Calculated properties

When MgF2 (100) deposited on Zn2V2O7 (111) is calculated with r²SCAN+rVV10 with HSE06 band edges, the valence offset (film less substrate) is -2.79 eV and the conduction offset (film less substrate) is 3.39 eV.

We ran r²SCAN+rVV10 with HSE06 band edges on R-3m NaHoS2(0001) on Fm-3m CeO2(111) (remark: 4f levels left out) and found that its valence offset (film less substrate) is 2.23 eV and its conduction offset (film less substrate) is 1.87 eV.

When AlSb (110) deposited on MoO3 (100) is calculated with r²SCAN+rVV10 with HSE06 band edges, the valence offset (film less substrate) is 2.14 eV and the conduction offset (film less substrate) is 0.49 eV.

When P-1 HfZrO4(110) [baddeleyite (110)] on P42/nmc HgI2(001) is calculated with r²SCAN+rVV10 with HSE06 band edges, the valence offset (film less substrate) is -0.493 eV and the conduction offset (film less substrate) is 3.11 eV.

When PrOCl (001) deposited on BaSnO3 (100) is calculated with r²SCAN+rVV10 with HSE06 band edges (remark: 4f levels left out), the valence offset (film less substrate) is -1.95 eV and the conduction offset (film less substrate) is 1.36 eV.

We ran r²SCAN+rVV10 with HSE06 band edges on monoclinic Al2O3 (100) deposited on hexagonal CuAlO2 (10-10) and found that its valence offset (film less substrate) is -1.78 eV and its conduction offset (film less substrate) is 1.35 eV.

When Li2ZrF6 (10-10) deposited on AgTaF6 (102) is calculated with r²SCAN+rVV10 with HSE06 band edges, the valence offset (film less substrate) is -2.74 eV and the conduction offset (film less substrate) is 1.05 eV.

When BaSrTi2O6 (110) [perovskite (100)] deposited on GaAs (100), lattice match 2 is calculated with r²SCAN+rVV10 with HSE06 band edges, the valence offset (film less substrate) is -2.68 eV and the conduction offset (film less substrate) is -0.678 eV.

We ran r²SCAN+rVV10 with HSE06 band edges on AlSb (110) deposited on InGaSb2 (100) [zincblende (110)], lattice match 2 (remark: not checked against measurements) and found that its valence offset (film less substrate) is -0.63 eV and its conduction offset (film less substrate) is 0.81 eV.

When rhombohedral Ga2O3 (01-12) deposited on LiZnN (110) is calculated with r²SCAN+rVV10 with HSE06 band edges, the valence offset (film less substrate) is -2.38 eV and the conduction offset (film less substrate) is 0.36 eV.

When GaP (110) deposited on Ga2AsP (100) [zincblende (110)] is calculated with DFT-HSE06 (remark: not checked against measurements), the valence offset (film less substrate) is -0.37 eV and the conduction offset (film less substrate) is 0.09 eV.

We ran r²SCAN+rVV10 with HSE06 band edges on Li2Se (111) deposited on RbSmO2 (0001) (remark: 4f levels left out) and found that its valence offset (film less substrate) is -1.84 eV and its conduction offset (film less substrate) is -3.05 eV.